First-principles data

We ran r²SCAN + SOC on KAgSe₂ (space group #15) and found that its r2SCAN gap with the coupling is 0.99 eV.